Simulation summary

We ran r2SCAN with HSE06 band edges on an Y antisite on the vanadium site (Y_{V}) in O₄VY [I4₁/amd] and found that its trap level E_t − E_v (+4/+2) is 0.69 eV, its trap depth E_c − E_t (+4/+2) is 3.80 eV, its trap level E_t − E_v (+2/+1) is 1.45 eV and its trap depth E_c − E_t (+2/+1) is 3.04 eV. We ran r2SCAN with HSE06 band edges on interstitial H in AgMgGaF6 [P-31c] (in the growth that favours it most) and found that its formation energy E_f of the defect with charge +1 for a Fermi level at the top of the valence band is -0.54 eV, its formation energy E_f of the defect with charge 0 for a Fermi level at the top of the valence band is 3.01 eV and its formation energy E_f of the defect with charge -1 for a Fermi level at the top of the valence band is 5.73 eV. We ran r2SCAN meta-GGA on InMo₂O₈Rb [P3̄m1] and found that its G-modulus is 18 GPa and its Young's modulus of elasticity is 45 GPa. When Ag₅ScZn₆ [Immm] is calculated with r2SCAN meta-GGA, the elastic tensor component C11 is 122 GPa, the elastic tensor component C12 is 82.4 GPa, the elastic tensor component C13 is 84.7 GPa, the elastic tensor component C22 is 110 GPa, the elastic tensor component C23 is 97.4 GPa and the elastic tensor component C33 is 115 GPa. When Ca5Al6O14 [Cmc21] is calculated with r2SCAN meta-GGA, the rms atomic displacement of calcium per Cartesian direction at 0 K is 0.049 Å, the rms atomic displacement of aluminum per Cartesian direction at 0 K is 0.044 Å and the rms atomic displacement of oxygen per Cartesian direction at 0 K is 0.057 Å. When CoO₆Sr₂Ti [Fm3̄m] is calculated with r2SCAN+SOC, the magnetocrystalline anisotropy energy per unit volume is 0.33 MJ/m³ and the E_MAE is 0.23 meV per magnetic atom. When Cr₂Ir [Cmcm] (biaxial ε_∥ = +3%, (001) plane) is calculated with r2SCAN meta-GGA, the length of lattice vector a is 2.749 Å, the lattice parameter b is 14.17 Å, the unit-cell parameter c is 3.989 Å, the ρ is 12.66 g/cm^3, the mean distance to the closest neighbouring atom is 2.496 Å and the shortest Cr nearest-neighbour distance is 2.435 Å. We ran r2SCAN+rVV10 on AgNb₂S₄ [P3m1] and found that its real part ε_1 of the complex permittivity for 633 nm light is 12 and its optical dielectric constant (imaginary part, 633 nm) is 4.9. When SrCo4O8 [C2/m] is calculated with r2SCAN+U, the average partial charge on strontium by Bader partitioning is 1.71 e, the average partial charge on cobalt by Bader partitioning is 1.59 e and the average partial charge on oxygen by Bader partitioning is -1.01 e. We ran r2SCAN meta-GGA on Nb₂OsTc [Fm3̄m] and found that its G-modulus is 111 GPa and its Young's modulus of elasticity is 293 GPa. We ran r2SCAN meta-GGA on Ba₃Ga₂O₈Sc [C2/m] and found that its energy separation between the spin-up and spin-down valence band maxima is 0.01 eV and its opposite-spin CBM relative to the overall CBM is 3.19 eV. We ran r2SCAN meta-GGA on YRh3 [P63/mmc] and found that its G-modulus is 69 GPa and its Young's modulus of elasticity is 185 GPa.